According to r2SCAN, HfAl8 (I4/mmm) has a maximum ρλ over the transport axes of 12.6 ×10⁻¹⁶ Ω m².

According to r2SCAN, Ba2Pd4InGa3 intermetallic (P-4m2, no. 115) has a maximum ρλ over the transport axes of 31.1 ×10⁻¹⁶ Ω m².

At the r2SCAN level, Mg3Pd2Sn (Cmmm) shows a maximum ρλ over the transport axes of 29.6 ×10⁻¹⁶ Ω m².

According to r2SCAN, TiBiGeO6 (P-31c, no. 163) has a maximum ρλ over the transport axes of 39.4 ×10⁻¹⁶ Ω m².

According to r2SCAN, Sc6C2NSe3 (C2/m, no. 12) has a maximum ρλ over the transport axes of 38.1 ×10⁻¹⁶ Ω m².

At the r2SCAN level, Ca2PtZn2 (C2/m) shows a maximum ρλ over the transport axes of 24.7 ×10⁻¹⁶ Ω m².

According to r2SCAN, CoRh4Pt5 intermetallic (Pmmm, no. 47) has a maximum ρλ over the transport axes of 17.9 ×10⁻¹⁶ Ω m².

According to r2SCAN, Sr2Ni5Ge4 (strontium nickel germanide) (Fmmm, no. 69) has a maximum ρλ over the transport axes of 19.2 ×10⁻¹⁶ Ω m².

At the r2SCAN level, Y3Ga9Al2 (Immm) shows a maximum ρλ over the transport axes of 27.9 ×10⁻¹⁶ Ω m².

At the r2SCAN level, Ca3Pd2In2 intermetallic (Pbcm, no. 57) shows a maximum ρλ over the transport axes of 55.1 ×10⁻¹⁶ Ω m².

At the r2SCAN level, Hf2PN (P6_3/mmc, no. 194) shows a maximum ρλ over the transport axes of 48.8 ×10⁻¹⁶ Ω m².

At the r2SCAN level, LaTi2Rh2 intermetallic (I4/mmm, no. 139) shows a maximum ρλ over the transport axes of 22.3 ×10⁻¹⁶ Ω m².

According to r²SCAN+rVV10, Ba10Sb4O3 (I4/mmm, no. 139) has a maximum ρλ over the transport axes of 203 ×10⁻¹⁶ Ω m².

According to r2SCAN, Ca6Mg2In intermetallic (P-3m1, no. 164) has a maximum ρλ over the transport axes of 21.0 ×10⁻¹⁶ Ω m².

According to r2SCAN, ZnAu2AgMg2Sc2 (P-4m2, no. 115) has a maximum ρλ over the transport axes of 12.6 ×10⁻¹⁶ Ω m².

According to r2SCAN, Sc2Pt4InAl intermetallic (P-3m1, no. 164) has a maximum ρλ over the transport axes of 18.1 ×10⁻¹⁶ Ω m².

According to r2SCAN, TaW2Mo8 (C2/m) has a maximum ρλ over the transport axes of 9.81 ×10⁻¹⁶ Ω m².

According to r²SCAN+rVV10, molybdenum(IV) telluride (C2/m, no. 12) has a maximum ρλ over the transport axes of 238 ×10⁻¹⁶ Ω m².

According to r2SCAN, Sc6RuCu5 intermetallic (Cmmm, no. 65) has a maximum ρλ over the transport axes of 12.2 ×10⁻¹⁶ Ω m².

According to r2SCAN, Ru5GaAl6 intermetallic (Immm, no. 71) has a maximum ρλ over the transport axes of 41.4 ×10⁻¹⁶ Ω m².

At the r²SCAN+rVV10 level, La6SbAs2Te3 (C2/m, no. 12) shows a maximum ρλ over the transport axes of 37.0 ×10⁻¹⁶ Ω m².

At the r2SCAN level, MnAl5 intermetallic (P6_322, no. 182) shows a maximum ρλ over the transport axes of 23.6 ×10⁻¹⁶ Ω m².

According to r2SCAN, InGaRhS4 (indium gallium rhodium sulfide) (Imma, no. 74) has a maximum ρλ over the transport axes of 48.6 ×10⁻¹⁶ Ω m².

According to r2SCAN, hexagonal Laves phase Ru2Sc has a maximum ρλ over the transport axes of 14.5 ×10⁻¹⁶ Ω m².